Mo3RbTe3 [P6_3/m, No. 176]; r²SCAN; calculated band gap: 0.0 eV